Simulation summary

Q: What does r2SCAN give for HfAuZn2 (space group Cmcm)?
A: The cell volume V (16 atoms) is 266.9 Å³ and the volume per atom is 16.68 Å³.

Task: estimate the HSE06 result for double perovskite Cs2AgSbCl6 (space group Fm-3m).
Answer: cell volume V (40 atoms) 1256 Å³ and volume per atom 31.41 Å³

Q: What does PBEsol give for CsAuZrF6 (space group C2)?
A: The cell volume V is 396.3 Å³ and the number of atoms in the cell is 18.

Task: estimate the r2SCAN result for Pd8Sb2S (space group C2/m).
Answer: cell volume V (Z = 2) 358.4 Å³ and volume per atom 16.29 Å³

Q: What does rev-vdW-DF2 give for BiSn5Se6 (space group C2/m)?
A: The cell volume V (24 atoms) is 663.1 Å³.

Q: What does r2SCAN+U+rVV10 give for Sr3VBr8 (space group C222)?
A: The cell volume V (24 atoms) is 878.6 Å³.

Q: What does PBE give for BeB2CN4 (space group I-4)?
A: The cell volume V is 96.80 Å³ and the number of atoms in the cell is 16.

Q: What does PBEsol give for Ni3Ge (space group P63/mmc)?
A: The cell volume V is 87.69 Å³ and the number of formula units Z is 2.

Q: What does PBE give for PtZnSi2 (space group P-3m1)?
A: The cell volume V is 68.86 Å³ and the number of atoms in the cell is 4.

Task: estimate the PBEsol result for Y2N (space group P63mc).
Answer: cell volume V (Z = 2) 122.1 Å³ and volume per atom 20.35 Å³

Q: What does r2SCAN give for HoThSbO2 (space group I4mm)?
A: The cell volume V is 196.3 Å³ and the number of atoms in the cell is 10.

Q: What does PET-OMat-S+D3(BJ) (machine-learned potential) give for Mg3Be3Se5Te (space group P3m1)?
A: The cell volume V (12 atoms) is 264.1 Å³.

Task: estimate the MACE-MPA-0 (machine-learned potential) result for TiPtSi (space group F-43m).
Answer: cell volume V (12 atoms) 205.7 Å³

Task: estimate the r2SCAN result for Hf2Ru (space group P4/mmm).
Answer: cell volume V (Z = 2) 111.4 Å³

Q: What does MACE-MPA-0 (machine-learned potential) give for NbRhNi2 (space group P4/mmm)?
A: The cell volume V is 53.47 Å³ and the number of atoms in the cell is 4.

Q: What does r2SCAN give for TiCr3C2N2 (space group C2/m)?
A: The cell volume V (16 atoms) is 138.0 Å³.